* KLiSe (P4/nmm), (110)-plane biaxial strain: +1.5%: DFT (PBEsol) out-of-plane strain normal to (110) -0.719 %